Computed values

trigonal AlMo₃N₅ (P3̄1m) was studied in r2SCAN meta-GGA, where its formation energy equals -0.7 eV per atom.
Within r2SCAN meta-GGA, hexagonal Nb₂AuC (P6₃/mmc) is found to have a formation energy of -0.5 eV per atom.
Within N12, In5GaP4Sb2 (C222) is found to have a formation energy of -0.1 eV per atom.
tetragonal Y₂ZnAl (P4/mmm) was studied in SCAN (remark: doubtful: it includes the strain energy of another functional's geometry), where its formation energy equals -0.5 eV per atom.
Within r2SCAN meta-GGA, Zr2AgAl (P4/mmm) is found to have a formation energy of -0.3 eV per atom.
orthorhombic La₃IrSn (Pnma) was studied in r2SCAN meta-GGA, where its formation energy equals -0.9 eV per atom.
Within r2SCAN meta-GGA, orthorhombic Fe₁₄IrGa (Cmmm) is found to have a formation energy of -0.1 eV per atom.
Within DFT (PBEsol), tetragonal CaAgBr₄ (I4/mcm) is found to have a formation energy of -1.2 eV per atom.
BNbO4 (F-43m) was studied in DFT (PBEsol), where its formation energy equals -2.5 eV per atom.
Zr4NbGa3 (I4/mcm) was studied in r2SCAN meta-GGA, where its formation energy equals -0.6 eV per atom.
Within r2SCAN meta-GGA, orthorhombic YCr₂SiC (Cmcm) is found to have a formation energy of -0.4 eV per atom.
Within r2SCAN meta-GGA, monoclinic Li₆BrCl₅ (C2/m) is found to have a formation energy of -2.0 eV per atom.
monoclinic Ag₂HfIrO₅ (P2₁) was studied in r2SCAN meta-GGA, where its formation energy equals -1.6 eV per atom.
Within revPBE, monoclinic NaBa₂Cu₃S₅ (C2/m) is found to have a formation energy of -1.0 eV per atom.
tetragonal strontium niobium oxynitride (SrNbO₂N) (I4/mcm) was studied in r2SCAN meta-GGA, where its formation energy equals -2.5 eV per atom.
tetragonal Ti₂RuO₆ (P4̄2₁m) was studied in r²SCAN+U, where its formation energy equals -2.6 eV per atom.
Within r2SCAN meta-GGA, Ca2Pd3ZnAs4 (P-4m2) is found to have a formation energy of -0.7 eV per atom.
Within DFT (PBEsol), tetragonal ordered Pd₄Te₀.₅S₀.₅ (P4̄) is found to have a formation energy of -0.2 eV per atom.
Within r²SCAN+rVV10, RbAsSe3 (P21) is found to have a formation energy of -0.6 eV per atom.
orthorhombic BaSrZnO₃ (Cmcm) was studied in r2SCAN meta-GGA, where its formation energy equals -2.4 eV per atom.
Within r2SCAN meta-GGA, monoclinic CuGaSTe (Cc) is found to have a formation energy of -0.5 eV per atom.
Within PET-OMat-S (machine-learned potential), trigonal Ti₃SSe₂Te₃ (P3m1) (remark: doubtful: it includes the strain energy of another functional's geometry) is found to have a formation energy of -0.9 eV per atom.
CH7N7O4 (P-1) was studied in r²SCAN+rVV10, where its formation energy equals -0.2 eV per atom.
Within PBE0, cadmium chromium sulfide thiospinel is found to have a formation energy of -1.0 eV per atom.